Mo2Al2C (P63/mmc, hexagonal) by PBEsol+DMFT → γ 5.085 mJ/(mol K²)
PdPtNi6 (P-3m1), 2 + 2 superlattice by PBEsol+DMFT → γ 144.32 mJ/(mol K²)
Mn2S3 (R-3c, rhombohedral), pressure: 6 GPa by PBEsol+DMFT → γ 50.35 mJ/(mol K²)
CsRb2RhO4 (I-4m2, tetragonal), under uniaxial strain of -3% in the [001] direction, other dimensions fixed by PBEsol+DMFT → γ 17.624 mJ/(mol K²)